Compound	Symmetry	Method	Remark	Result	measured
In3Rh2Y2	C2/m, no. 12	DFT-r2SCAN	-	single-crystal elastic constant C46 -3.2 GPa	-
SnRuCoMg	F-43m, no. 216	DFT-r2SCAN	-	single-crystal elastic constant C11 217 GPa; single-crystal elastic constant C12 95.5 GPa; single-crystal elastic constant C44 103 GPa	-
Sc5CuSe4	I4/m, no. 87	DFT-r2SCAN	-	single-crystal elastic constant C11 159 GPa; single-crystal elastic constant C12 47.4 GPa; single-crystal elastic constant C13 30.4 GPa; single-crystal elastic constant C33 201 GPa; single-crystal elastic constant C44 39.8 GPa; single-crystal elastic constant C66 49.0 GPa	-
Al7Mn5Zr	Cm, no. 8	DFT-r2SCAN	-	single-crystal elastic constant C11 215 GPa; single-crystal elastic constant C12 33.7 GPa; single-crystal elastic constant C13 56.1 GPa; single-crystal elastic constant C22 229 GPa; single-crystal elastic constant C23 35.7 GPa; single-crystal elastic constant C33 181 GPa	-
Ti2FeRh	Fm-3m	DFT-r2SCAN	-	single-crystal elastic constant C11 273 GPa; single-crystal elastic constant C12 118 GPa; single-crystal elastic constant C44 66.0 GPa	-
ScMnN2	C2/m, no. 12	DFT-r2SCAN	elastically unstable	single-crystal elastic constant C44 -46.0 GPa; single-crystal elastic constant C55 194 GPa; single-crystal elastic constant C66 -30.0 GPa; single-crystal elastic constant C15 -69.3 GPa; single-crystal elastic constant C25 -6.0 GPa; single-crystal elastic constant C35 -49.8 GPa	-
AlCo2La2	C2/c, no. 15	DFT-r2SCAN	-	single-crystal elastic constant C11 93.4 GPa; single-crystal elastic constant C12 49.6 GPa; single-crystal elastic constant C13 54.9 GPa; single-crystal elastic constant C22 76.2 GPa; single-crystal elastic constant C23 48.7 GPa; single-crystal elastic constant C33 92.7 GPa	-
Pd3ZrMg2	P-3m1, no. 164	DFT-r2SCAN	-	single-crystal elastic constant C11 173 GPa; single-crystal elastic constant C12 96.4 GPa; single-crystal elastic constant C13 80.0 GPa; single-crystal elastic constant C33 196 GPa; single-crystal elastic constant C44 23.9 GPa; single-crystal elastic constant C14 13.3 GPa	-
NiGeP3	Cc, no. 9	DFT-r2SCAN	-	single-crystal elastic constant C11 233 GPa; single-crystal elastic constant C12 63.7 GPa; single-crystal elastic constant C13 70.7 GPa; single-crystal elastic constant C22 193 GPa; single-crystal elastic constant C23 60.7 GPa; single-crystal elastic constant C33 195 GPa	-
IrRh2Mn	P4/mmm, no. 123	DFT-r2SCAN	-	single-crystal elastic constant C11 351 GPa; single-crystal elastic constant C12 193 GPa; single-crystal elastic constant C13 186 GPa; single-crystal elastic constant C33 377 GPa; single-crystal elastic constant C44 168 GPa; single-crystal elastic constant C66 184 GPa	-
CuSrAs2O7	P2_1/c, no. 14	DFT-r2SCAN	-	single-crystal elastic constant C44 32.1 GPa; single-crystal elastic constant C55 41.3 GPa; single-crystal elastic constant C66 36.9 GPa; single-crystal elastic constant C15 -13.7 GPa; single-crystal elastic constant C25 -8.0 GPa; single-crystal elastic constant C35 -4.9 GPa	-
BiPd4Mg	C2/m, no. 12	DFT-r2SCAN	-	single-crystal elastic constant C46 -2.2 GPa	-
Ni9Mg2Ca	R-3m, no. 166	DFT-r2SCAN	-	single-crystal elastic constant C11 227 GPa; single-crystal elastic constant C12 92.1 GPa; single-crystal elastic constant C13 82.9 GPa; single-crystal elastic constant C33 265 GPa; single-crystal elastic constant C44 63.7 GPa; single-crystal elastic constant C14 11.1 GPa	-
C20H16Br2	P-1, no. 2	r2SCAN+rVV10	-	single-crystal elastic constant C24 -1.7 GPa; single-crystal elastic constant C25 -0.1 GPa; single-crystal elastic constant C26 2.8 GPa; single-crystal elastic constant C34 -1.3 GPa; single-crystal elastic constant C35 3.4 GPa; single-crystal elastic constant C36 1.0 GPa	-
PtMgCa2O6	P2_1/c, no. 14	DFT-r2SCAN	-	single-crystal elastic constant C11 218 GPa; single-crystal elastic constant C12 112 GPa; single-crystal elastic constant C13 98.0 GPa; single-crystal elastic constant C22 227 GPa; single-crystal elastic constant C23 95.6 GPa; single-crystal elastic constant C33 248 GPa	-
CaF2	Fm-3m	DFT-r2SCAN	-	single-crystal elastic constant C11 172 GPa; single-crystal elastic constant C12 48.6 GPa; single-crystal elastic constant C44 35.3 GPa	C11 164.4 GPa (single crystal, 293 K, ultrasonic), C12 46.75 GPa, C44 33.9 GPa (293 K)
BiVTi6	Amm2, no. 38	DFT-r2SCAN	elastically unstable	single-crystal elastic constant C44 63.9 GPa; single-crystal elastic constant C55 -3.3 GPa; single-crystal elastic constant C66 63.2 GPa	-
C13H12MnN8	P-1, no. 2	r2SCAN+rVV10	-	single-crystal elastic constant C24 -2.5 GPa; single-crystal elastic constant C25 1.3 GPa; single-crystal elastic constant C26 -6.6 GPa; single-crystal elastic constant C34 -0.9 GPa; single-crystal elastic constant C35 3.7 GPa; single-crystal elastic constant C36 -1.5 GPa	-
cubic spinel Ge3N4	-	DFT-r2SCAN	-	single-crystal elastic constant C11 404 GPa; single-crystal elastic constant C12 169 GPa; single-crystal elastic constant C44 244 GPa	-
MoTaS4	Cm, no. 8	r2SCAN+rVV10	-	single-crystal elastic constant C11 49.9 GPa; single-crystal elastic constant C12 10.2 GPa; single-crystal elastic constant C13 12.7 GPa; single-crystal elastic constant C22 225 GPa; single-crystal elastic constant C23 52.3 GPa; single-crystal elastic constant C33 214 GPa	-
antiferroelectric orthorhombic HfPbO3	-	DFT-r2SCAN	-	single-crystal elastic constant C11 201 GPa; single-crystal elastic constant C12 87.4 GPa; single-crystal elastic constant C13 64.2 GPa; single-crystal elastic constant C22 276 GPa; single-crystal elastic constant C23 95.2 GPa; single-crystal elastic constant C33 261 GPa	-
SnKRbSeS2	P-1, no. 2	r2SCAN+rVV10	-	single-crystal elastic constant C45 0.7 GPa; single-crystal elastic constant C46 -0.1 GPa; single-crystal elastic constant C56 -0.7 GPa	-
Pt9CrHf2	P4/mmm, no. 123	DFT-r2SCAN	-	single-crystal elastic constant C11 342 GPa; single-crystal elastic constant C12 194 GPa; single-crystal elastic constant C13 191 GPa; single-crystal elastic constant C33 343 GPa; single-crystal elastic constant C44 125 GPa; single-crystal elastic constant C66 131 GPa	-
Al3Zn4MgBa2	P-4m2, no. 115	DFT-r2SCAN	-	single-crystal elastic constant C11 96.8 GPa; single-crystal elastic constant C13 35.1 GPa; single-crystal elastic constant C33 71.4 GPa; single-crystal elastic constant C44 32.7 GPa; single-crystal elastic constant C66 23.3 GPa	-